Q: What does r2SCAN give for MoGeC2 (No. 160)?
A: The (ρλ)_ab is 15.99 10⁻¹⁶ Ω m² and the ρ_0 × λ (∥ c) is 72.79 10⁻¹⁶ Ω m².

Task: estimate the PBEsol result for LaCu2 (No. 191) (at a pressure of 7.5 GPa).
Answer: (ρλ)_ab 9.344 10⁻¹⁶ Ω m² and ρ_0 × λ (∥ c) 13.64 10⁻¹⁶ Ω m²

Q: What does r2SCAN give for fluorite-type PtSn2 (+3% strain along [111], no Poisson relaxation)?
A: The (ρλ)_ab is 14.48 10⁻¹⁶ Ω m², the ρ_0 × λ (∥ c) is 13.79 10⁻¹⁶ Ω m², the energy difference ΔE with respect to the unstrained lattice is 8.491 meV atom⁻¹ and the uniaxial tensile stress (negative in compression) is 4.037 GPa.

Q: What does PBE give for TaWMo (No. 107)?
A: The (ρλ)_ab is 9.188 10⁻¹⁶ Ω m² and the ρ_0 × λ (∥ c) is 11.00 10⁻¹⁶ Ω m².

Q: What does PBEsol give for IrPtSi2 (No. 123)?
A: The (ρλ)_ab is 7.804 10⁻¹⁶ Ω m² and the ρ_0 × λ (∥ c) is 5.131 10⁻¹⁶ Ω m².

Q: What does r2SCAN give for WSiC2 (No. 156) (with the lattice vectors of WAlC2)?
A: The (ρλ)_ab is 19.05 10⁻¹⁶ Ω m² and the ρ_0 × λ (∥ c) is 22.62 10⁻¹⁶ Ω m².

Q: What does PBEsol give for δ-TiH2 (Fm-3m) (-4.5% biaxial strain in the (001) plane)?
A: The (ρλ)_ab is 16.16 10⁻¹⁶ Ω m², the ρ_0 × λ (∥ c) is 22.68 10⁻¹⁶ Ω m², the energy difference ΔE with respect to the unstrained lattice is 1.890 meV atom⁻¹ and the direction-averaged in-plane stress σ_ip (positive for tension) is -4.168 GPa.

Q: What does PBEsol give for D022 tantalum trialuminide?
A: The (ρλ)_ab is 55.68 10⁻¹⁶ Ω m² and the ρ_0 × λ (∥ c) is 40.53 10⁻¹⁶ Ω m².

Task: estimate the PBEsol result for NaCl-type scandium monosulphide ((111) in-plane biaxial strain of +3%, no out-of-plane cell relaxation).
Answer: (ρλ)_ab 9.027 10⁻¹⁶ Ω m², ρ_0 × λ (∥ c) 9.003 10⁻¹⁶ Ω m², energy difference ΔE with respect to the unstrained lattice 22.23 meV atom⁻¹ and direction-averaged in-plane stress σ_ip (positive for tension) 6.454 GPa

Task: estimate the r2SCAN result for AuCu3-type LaPd3 ((001) plane strained biaxially by -3.6%).
Answer: (ρλ)_ab 19.14 10⁻¹⁶ Ω m², ρ_0 × λ (∥ c) 17.68 10⁻¹⁶ Ω m², energy difference ΔE with respect to the unstrained lattice 27.61 meV atom⁻¹ and direction-averaged in-plane stress σ_ip (positive for tension) -7.469 GPa

Q: What does r2SCAN give for RuIr (No. 123) (with the lattice vectors of NbIr)?
A: The (ρλ)_ab is 4.015 10⁻¹⁶ Ω m², the ρ_0 × λ (∥ c) is 4.733 10⁻¹⁶ Ω m², the Poisson's ratio (Hill) is 0.155, the longitudinal wave velocity of the polycrystalline aggregate is 4.896 km/s, the transverse wave speed c_T in a polycrystalline solid is 3.128 km/s and the Debye temperature (elastic) is 407.4 K.

Task: estimate the PBE result for Cu (Fm-3m) (+3% uniaxial strain along [111]).
Answer: (ρλ)_ab 6.797 10⁻¹⁶ Ω m², ρ_0 × λ (∥ c) 6.897 10⁻¹⁶ Ω m², energy difference ΔE with respect to the unstrained lattice 6.330 meV atom⁻¹ and uniaxial tensile stress (negative in compression) 5.705 GPa

Q: What does r2SCAN give for alpha-titanium ((0001) in-plane biaxial strain of +1.6%, no out-of-plane cell relaxation)?
A: The (ρλ)_ab is 12.87 10⁻¹⁶ Ω m², the ρ_0 × λ (∥ c) is 11.04 10⁻¹⁶ Ω m², the energy difference ΔE with respect to the unstrained lattice is 7.506 meV atom⁻¹ and the direction-averaged in-plane stress σ_ip (positive for tension) is 4.182 GPa.

Q: What does PW91 give for ZnPt (No. 187)?
A: The (ρλ)_ab is 7.681 10⁻¹⁶ Ω m² and the ρ_0 × λ (∥ c) is 7.214 10⁻¹⁶ Ω m².

Q: What does r2SCAN give for WTa3 (No. 123) (with the lattice vectors of WMo3)?
A: The (ρλ)_ab is 4.529 10⁻¹⁶ Ω m² and the ρ_0 × λ (∥ c) is 5.005 10⁻¹⁶ Ω m².

Q: What does r2SCAN give for RuCu (P-6m2)?
A: The (ρλ)_ab is 4.251 10⁻¹⁶ Ω m² and the ρ_0 × λ (∥ c) is 6.218 10⁻¹⁶ Ω m².

Task: estimate the r2SCAN result for β-elemental tin ((001) in-plane biaxial strain of +4.5%, no out-of-plane cell relaxation).
Answer: (ρλ)_ab 8.283 10⁻¹⁶ Ω m², ρ_0 × λ (∥ c) 10.02 10⁻¹⁶ Ω m², energy difference ΔE with respect to the unstrained lattice 38.29 meV atom⁻¹ and direction-averaged in-plane stress σ_ip (positive for tension) 4.419 GPa

Q: What does LDA give for AlB2-type magnesium diboride (at a pressure of 10 GPa)?
A: The (ρλ)_ab is 7.931 10⁻¹⁶ Ω m² and the ρ_0 × λ (∥ c) is 9.480 10⁻¹⁶ Ω m².

Q: What does r2SCAN give for RuIrAgTi (No. 156)?
A: The (ρλ)_ab is 6.694 10⁻¹⁶ Ω m² and the ρ_0 × λ (∥ c) is 12.98 10⁻¹⁶ Ω m².

Task: estimate the RPBE result for osbornite (titanium(III) nitride) (uniaxial strain ∥ [111]: +1%).
Answer: (ρλ)_ab 6.115 10⁻¹⁶ Ω m², ρ_0 × λ (∥ c) 6.360 10⁻¹⁶ Ω m², energy difference ΔE with respect to the unstrained lattice 1.134 meV atom⁻¹ and uniaxial tensile stress (negative in compression) 3.963 GPa

Q: What does PBEsol give for yttrium hypocarbide (No. 166) ((0001) in-plane biaxial strain of +4.5%, no out-of-plane cell relaxation)?
A: The (ρλ)_ab is 14.70 10⁻¹⁶ Ω m², the ρ_0 × λ (∥ c) is 44.41 10⁻¹⁶ Ω m², the energy difference ΔE with respect to the unstrained lattice is 52.25 meV atom⁻¹ and the direction-averaged in-plane stress σ_ip (positive for tension) is 7.564 GPa.

Task: estimate the PBEsol result for W2Mo (No. 164).
Answer: (ρλ)_ab 7.371 10⁻¹⁶ Ω m² and ρ_0 × λ (∥ c) 7.084 10⁻¹⁶ Ω m²

Q: What does PBEsol give for TaNbB2 (No. 187)?
A: The (ρλ)_ab is 55.12 10⁻¹⁶ Ω m² and the ρ_0 × λ (∥ c) is 24.61 10⁻¹⁶ Ω m².

Task: estimate the PBEsol result for Hf2TiCN2 (No. 164).
Answer: (ρλ)_ab 8.831 10⁻¹⁶ Ω m², ρ_0 × λ (∥ c) 11.21 10⁻¹⁶ Ω m², Poisson's ratio (Hill) 0.219, longitudinal wave velocity of the polycrystalline aggregate 6.812 km/s, transverse wave speed c_T in a polycrystalline solid 4.085 km/s and Debye temperature (elastic) 604.7 K